First-principles data

La2Ni2Ga (Cmmm); r2SCAN meta-GGA; average Bader volume per La atom 22.6 Å³; average Bader volume per Ni atom 18.1 Å³; average Bader volume per Ga atom 26.2 Å³
MgMn$_{3}$TiO$_{8}$ (C2/m); r2SCAN+U; shortest Mn–O distance 1.90 Å; shortest Ti–O distance 1.95 Å; shortest Mg–O distance 2.06 Å
U$_{2}$RhSi$_{3}$ (P6/mmm); r2SCAN meta-GGA; net magnetic moment μ 0.00 μB/atom
NaZn(CO$_{3}$)(OH) (Pc), hole-type charge carriers; HSE06 with spin–orbit coupling; Seebeck coefficient S at T = 600 K and doping concentration 1e+18 cm⁻³ 796 uV/K; Seebeck coefficient S at T = 600 K and doping concentration 1e+19 cm⁻³ 598 uV/K; Seebeck coefficient S at T = 600 K and doping concentration 1e+20 cm⁻³ 400 uV/K; Seebeck coefficient S at T = 600 K and doping concentration 1e+21 cm⁻³ 206 uV/K
LiScTaCoCu$_{2}$Al$_{3}$ (Pm); TASK; near-Fermi-level density of states (DOS, window half-width ≈ 0.2 eV) 0.591 states/eV per atom
Ba$_{3}$Al(BO$_{3}$)$_{3}$ (R$\bar{3}$), Mg at the Al position, under growth conditions most conducive to the defect, on the 3a site at (0, 0, 0); r2SCAN with HSE06 band edges (remark: further charges may be stable); defect formation energy with E$_{F}$ halfway between the VBM and CBM -0.84 eV
SrTaO3 (P4/mbm); r2SCAN meta-GGA; worst-axis resistivity scaling figure of merit ρ$_{0}$ × λ 15.1 ×10⁻¹⁶ Ω m²
w-aluminum nitride, C–B defect pair (C$_{N}$–B$_{Al}$); PBE0; (+2/0) charge transition level above the VBM 1.51 eV; (0/-1) charge transition level above the VBM 2.38 eV
SmRh$_{2}$Si$_{2}$ (I4/mmm); r2SCAN meta-GGA; ħω_p (intraband, unscreened) 4.30 eV; minimum unscreened plasma energy over polarizations 3.69 eV; lowest-energy plasmon 2.69 eV; spectral width of the transmission window above the plasmon 0.00 eV; localised surface plasmon Q factor (−ε$_{1}$/ε$_{2}$) for 633 nm light 0.15; absorptance averaged over the solar spectrum in the opaque limit 43 %
NaV$_{3}$O$_{6}$ (P$\bar{1}$); r2SCAN+U; depth of the other spin channel's band edge below the valence band maximum 2.22 eV; width of the fully spin-polarized energy window above the CBM 0.91 eV
Fr$_{3}$P$_{2}$ (C2/c); r2SCAN+rVV10; density of states at the Fermi level 0.46 per eV per atom
Ag$_{2}$Au$_{2}$Ga$_{3}$ (C2/m); r2SCAN meta-GGA; V/N 18.3 Å^3/atom
Ga2AlSb3 (I-4m2); r2SCAN+rVV10; D$_{calc}$ 5.13 g/cm³; E$_{hull}$ (compound itself excluded from the hull) 3 meV atom⁻¹; cohesion energy 3.25 eV atom⁻¹
ZrRu$_{3}$Ga$_{2}$ (P$\bar{3}$m1); r2SCAN meta-GGA; plasma energy 4.26 eV; rms electron group velocity at E$_{F}$ 4.09 ×10⁵ m/s; ρ$_{0}$ × λ 12.4 ×10⁻¹⁶ Ω m²; ω$_{p}$,min 3.72 eV; highest plasma frequency ω$_{p}$ in any direction 4.50 eV; ρλ along the most favorable axis 11.4 ×10⁻¹⁶ Ω m²
ZnFeSi4O10 (P4/ncc); r2SCAN+U; principal EFG component V$_{zz}$ at the Zn site 1.62 ×10²¹ V/m²; (V$_{xx}$ − V$_{yy}$)/V$_{zz}$ at the Zn site 0.00; magnitude of C$_{Q}$(Zn) 4.78 MHz; highest Zn NQR frequency 1.43 MHz; principal EFG component V$_{zz}$ at the Fe site -2.79 ×10²¹ V/m²; (V$_{xx}$ − V$_{yy}$)/V$_{zz}$ at the Fe site 0.00
Ag$_{2}$F$_{5}$ (P$\bar{1}$); r2SCAN shifted to the HSE06 gap; n$_{∞}$ 2.36; ion-clamped dielectric constant 5.58; n at 589 nm 3.36; static electronic birefringence 0.741; 589 nm birefringence 1.811; photon energy at which the direct absorption coefficient reaches 1 μm⁻¹ 1.89 eV
Bi2GaAlO6 (P21/c); r2SCAN meta-GGA; r2SCAN-calculated gap in the absence of spin-orbit effects 3.11 eV
Ba2IrTaO6 (Fm-3m), at 300 K; r2SCAN meta-GGA; cubic anharmonic force as a percentage of the harmonic force at classical thermal displacements 15; Γ$_{4ph}$ as a percentage of Γ$_{total}$ for heat-carrying phonons 5; 100 × κ$_{C}$/(κ$_{P}$ + κ$_{C}$) 3
CuAsO$_{3}$ (R$\bar{3}$); r2SCAN meta-GGA (remark: elastically unstable); elastic stiffness C11 246 GPa; elastic stiffness C12 62.8 GPa; elastic stiffness C13 52.9 GPa; elastic stiffness C33 100 GPa; elastic stiffness C44 -19.3 GPa; elastic stiffness C14 0.1 GPa
zirconium-oxygen glass (33.3 at.% Zr and 66.7 at.% O), Ga at the Zr position; HSE06 hybrid DFT (remark: this method missed its lab check; a learned potential made the glass; only 2 of 6 sites gave a value); site-to-site standard deviation of the vertical transition level (-2 → -3) relative to the valence band maximum 0.30 eV
Y2Co2Ag (Cmmm); r2SCAN with spin–orbit coupling; m$_{orb}$(Co) for M ∥ c 0.055 μB; μ$_{orb}$ of Co (spins ∥ a) 0.054 μB
EuNi2Ge2 (I4/mmm); r2SCAN meta-GGA; CIE L* 68; CIELAB a* (+ red, − green) 5; yellowness (b*) 0.00; metric chroma C*$_{ab}$ 5
hexagonal Zr(10$\bar{1}$1)/orthorhombic As$_{2}$SO$_{6}$(001); r2SCAN+rVV10; shortest nearest-neighbor distance across the interface 1.96 Å; interface dipole barrier 0.283 eV
SrLaCoRuO$_{6}$ (Pc); r2SCAN+U shifted to the HSE06 gap; n$_{∞}$ 2.47; ion-clamped dielectric constant 6.08; n at 589 nm 2.79; static electronic birefringence 0.030; 589 nm birefringence 0.106; photon energy at which the direct absorption coefficient reaches 1 μm⁻¹ 2.36 eV